the BaWO<sub>4</sub>(101)/TiO<sub>2</sub>(101) (P4<sub>2</sub>/mnm) heterointerface was studied in r²SCAN+rVV10 with HSE06 band edges, where its band offset VBM(BaWO<sub>4</sub>) − VBM(TiO<sub>2</sub>) equals -1.01 eV and its band offset CBM(BaWO<sub>4</sub>) − CBM(TiO<sub>2</sub>) equals 1.83 eV. C2/c Nb2O5(100) on P21/c Bi2O3(010) was studied in r²SCAN+rVV10 with HSE06 band edges, where its band offset VBM(Nb<sub>2</sub>O<sub>5</sub>) − VBM(Bi<sub>2</sub>O<sub>3</sub>) equals -1.20 eV and its band offset CBM(Nb<sub>2</sub>O<sub>5</sub>) − CBM(Bi<sub>2</sub>O<sub>3</sub>) equals -0.155 eV.